Calculated properties

DFT-PBEsol run on InGaNSb (R3m) finished: volume of the unit cell (hexagonal axes, 12 atoms) = 257.4 Å³
PET-MAD-S 1.6+D3(BJ) (machine-learned potential) run on C₇Si₆Sn (R3m) finished: volume of the unit cell (hexagonal axes, Z = 3) = 463.9 Å³